magnesium vanadium oxide (MgVO₃) [Cmcm, #63] by DFT (r2SCAN) (remark: other calculations of this phase find no net moment) → magnetic moment 1.00 μB/formula unit
strontium calcium aluminum silicide (SrCa₃Al₃Si₅) [Pmm2, #25] by DFT (r2SCAN) → magnetic moment 0.00 μB/formula unit
AsSU [P4/nmm, #129] by hybrid DFT (HSE06) → magnetic moment 2.69 μB/formula unit
magnesium niobium oxide (MgNb₂O₄) [P3̄1m, #162] by DFT (r2SCAN) → magnetic moment 0.00 μB/formula unit
magnesium mercury manganese telluride (Mg₂HgMnTe₄) [P3m1, #156] by DFT (PBEsol) (remark: not the ground state) → magnetic moment 5.00 μB/formula unit
Fe3PdC [Pm-3m] by DFT (r2SCAN) → magnetic moment 8.77 μB/formula unit
Gd-Ag-Zn compound GdAg₂Zn [Fm3̄m, #225] by DFT (r2SCAN) → magnetic moment 7.6 μB/formula unit
Nd-Pd-Ga compound Nd₄Pd₃Ga [Pmm2, #25] by DFT (r2SCAN) (remark: 4f moments left out) → magnetic moment 0.00 μB/formula unit
scandium manganese germanide (ScMnGe) [Pnma, #62] by DFT (r2SCAN) → magnetic moment 0.00 μB/formula unit
BiF₈FeSb [Cm, #8] by revPBE0 (remark: another spin order may be lower) → magnetic moment 4.00 μB/formula unit
HoMnO₃ (holmium manganite) [P6₃cm, #185] by rev-vdW-DF2 (remark: in its own antiferromagnetic order; 4f moments left out) → magnetic moment 0.00 μB/formula unit
Nb-Co compound NbCo₅ [Cmmm, #65] by DFT (LDA) → magnetic moment 4.57 μB/formula unit